DFT (PBEsol) predicts that LaEr2Ga (space group P4/mmm, tetragonal) has a total magnetic moment per atom of 1.25 μ_B/atom.